Computed values

At the DFT (r2SCAN) level, ScAu₂Si (Cmcm) shows an electronic DOS at the Fermi energy of 0.35 per eV per atom.